r2SCAN run on Pb2ZrF8 (Pnma) finished: hull distance = 4 meV per atom, cohesion energy = 4.94 eV per atom, mass density = 7.16 g/cm^3, spin-orbit-corrected formation energy per atom = -3.194 eV per atom
r2SCAN run on ordered CaGa₃.₅Al₀.₅ (P4̄m2, #115) finished: Ca 3d PDOS at E_F (states/eV/Ca atom) = 0.14, Ga 4s PDOS at E_F (states/eV/Ga atom) = 0.049, Ga 4p PDOS at E_F (states/eV/Ga atom) = 0.16, Al 3p PDOS at E_F (states/eV/Al atom) = 0.13
r2SCAN shifted to the HSE06 gap run on GaCa₆N₅ (P6₃/mcm, #193) finished: n_o(589 nm) = 2.60, refractive index along the c axis at 589 nm = 2.32
r2SCAN run on InCoSi (P2₁/m, #11), +1% isotropic strain within the (010) plane finished: N(E) within ~0.2 eV of E_F = 0.521 states/eV per atom, E_strain = 2.072 meV per atom, average in-plane stress (tensile positive) = 2.160 GPa
r2SCAN+rVV10 run on ordered GeSe₀.₂₅S₀.₇₅ (P1̄, #2) finished: mean on-site interatomic force constant (IFC) for Ge = 99 N/m, mean on-site interatomic force constant (IFC) for Se = 110 N/m, mean on-site interatomic force constant (IFC) for S = 108 N/m
r2SCAN run on NbBiCa₂O₆ (C2/m, #12), uniaxial [010] strain of -3% finished: V/N = 13.8 A^3/atom
r2SCAN with HSE06 band edges run on BaZn₂P₂O₈ (P2₁/c, #14), F-on-O substitution, reduced coordinates (0.44, 0.65, 0.62), position 4e finished: E(-/+) - E_VBM = 3.99 eV, E_CBM - E(-/+) = 2.12 eV
r2SCAN+rVV10 run on NbSe3 (P21/m) finished: g(E_F) = 0.18 per eV per atom
r2SCAN+U+rVV10 shifted to the HSE06 gap run on CrTl₂LiCl₆ (P3̄m1, #164) finished: n_o(589 nm) = 2.05, refractive index along the c axis at 589 nm = 2.02
r2SCAN+rVV10 with HSE06 band edges run on Tl₂Rb₃I₅ (C2/m, #12), Ba-on-Tl substitution finished: E(0/+) - E_VBM = 3.68 eV, donor ionization energy (0/+) = 0.13 eV
r2SCAN+rVV10 run on TiAg₃F₇ (R3m, #160), uniaxial [112̄0] strain of -1% finished: E_strain = 0.227 meV per atom, uniaxial stress (tension positive) = -0.582 GPa
r2SCAN with spin–orbit coupling run on CdTe (P6422) (remark: The undoped crystal's own electrons and holes change the coefficient by 10 μV/K or more up to 10¹⁹ per cm³ at 900 K, and the second set's often at heavier doping and lower temperature too. Those values hang on the gap, and on giving electrons and holes the same relaxation time. r2SCAN usually makes a gap too narrow. HSE06 gives these bands a gap of 0.81 eV) finished: 300 K intrinsic carrier concentration = 4.2e+13 cm⁻³, 600 K intrinsic carrier concentration = 3.5e+16 cm⁻³, 900 K intrinsic carrier concentration = 4.4e+17 cm⁻³